First-principles data

| Crystal | Space group | Theory | Remark | Result |
|---|---|---|---|---|
| HfCr2K3Se6 | C2/m | r²SCAN+rVV10 | - | nearest-neighbour bond length d(Cr–Se) 2.62 Å; nearest-neighbour bond length d(Hf–Se) 2.67 Å; nearest-neighbour bond length d(K–Se) 3.20 Å |
| Mo3Ti2Ta | I4/mmm | PET-MAD-S 1.6 (machine-learned potential) | - | cell volume per atom 16.3 Å3/atom |
| amorphous Zn62In17Ge15Ga6 oxide | - | r²SCAN+rVV10 | a learned potential made the glass | minimum thermal conductivity at room temperature (Cahill-Pohl model) 0.93 W m-1 K-1; Cahill–Pohl κ_min(T → ∞) 1.0 W m-1 K-1; P-wave velocity V_P 4.97 km s⁻¹; transverse sound velocity 2.47 km s⁻¹ |
| Ni3Ca | R-3m | DFT-HSE06 | - | average v_F 4.664 10⁵ m/s |
| Co2P-type FeMnP | - | r²SCAN+SOC | - | spin magnetization μ₀M 1.34 T |
| RhYGe3 | P2/m | DFT-r2SCAN | - | interband imaginary permittivity ε″ at 3 eV 15; interband imaginary permittivity ε″ at 5 eV 9.9 |
| Hg3Mg4O7 | I4/mmm | PET-OMAD-S (machine-learned potential) | without LO-TO splitting | maximum zone-center phonon frequency (no LO-TO splitting) 629 cm^-1 |
| Ga7Sr2Si | P-4m2 | DFT-r2SCAN | - | CIE 1976 lightness 81; a* 1; CIELAB b* -2; CIELAB chroma 3 |